Calculated properties

formula  space group  theory  result
Sr2MnOS3  P1, no. 1  DFT (r2SCAN)  unit-cell volume 1768 Å³; number of atoms in the cell 77
Zn2SnGeS6  R3  DFT-PBE  unit-cell volume (hexagonal axes) 590.8 Å³; number of formula units Z 3
Mn3Pd4O6F6  I-43m, no. 217  PBE+U  cell volume (38 atoms) 585.6 Å³
Zr3Mn3Co3Si2Ge  Imm2, no. 44  DFT-PBEsol  unit cell volume 310.6 Å³; number of formula units Z 2; volume per atom 12.94 Å³
calcium metatantalate  C2/m, no. 12  DFT (r2SCAN)  volume of the unit cell 247.5 Å³; number of formula units Z 2; volume per atom 13.75 Å³
Sr2ZnPAs  P21/m, no. 11  PET-MAD-S 1.6 (machine-learned potential)  unit cell volume (Z = 2) 278.3 Å³
La2GaAl2Sb  P-6m2, no. 187  PET-MAD-S 1.6 (machine-learned potential)  unit cell volume (6 atoms) 153.9 Å³
MgCdF4  Cmc21, no. 36  DFT (r2SCAN)  volume of the unit cell 293.0 Å³; number of formula units Z 4
Os2AgZn4Ga  R-3m, no. 166  PET-MAD-S 1.6 (machine-learned potential)  conventional cell volume (hexagonal axes) 338.0 Å³; number of formula units Z 3
Na2Ni(CN)4·3H2O  P-1, no. 2  DFT (r2SCAN)  volume of the conventional unit cell 954.4 Å³; number of atoms in the cell 80
BaAg2O2  P-3m1, no. 164  DFT-PBE  cell volume V 90.35 Å³; number of formula units Z 1; volume per atom 18.07 Å³
LiMnP2S6  C2, no. 5  r2SCAN+rVV10  cell volume (20 atoms) 397.6 Å³